Tl2SnZn2Te4 (C2/m) was studied in HISS, where its volume of the conventional unit cell equals 576.0 Å³ and its number of formula units Z equals 2.

Within rev-vdW-DF2, BaSnO2 (P4/nmm) is found to have a volume of the conventional unit cell (Z = 2) of 158.0 Å³ and a volume per atom of 19.75 Å³.

Ga2PSb (R3m) was studied in PBE+D3(BJ), where its volume of the conventional unit cell (hexagonal axes, 12 atoms) equals 292.2 Å³ and its volume per atom equals 24.35 Å³.

Within SevenNet-0 (machine-learned potential), moganite (SiO2) (C2/c) is found to have a volume of the conventional unit cell (36 atoms) of 499.4 Å³.